Calculated properties

With r2SCAN meta-GGA, we obtain for Ti2Sb (Pnma) a calculated band gap with spin-orbit coupling of 0.00 eV.
Calculations on Sn6Fe4Ca (I-42m) with r2SCAN meta-GGA yield a calculated band gap with spin-orbit coupling of 0.00 eV.
With HSE06 hybrid DFT, we obtain for K2Sc2Bi2S (I4/mmm) a calculated band gap with spin-orbit coupling of 0.00 eV.
Experimentally, BiPd (orthorhombic, Cmc21) has a band gap of 0 eV (a metal, no gap). Calculations on BiPd (P63/mmc) with r2SCAN meta-GGA yield a calculated band gap with spin-orbit coupling of 0.00 eV.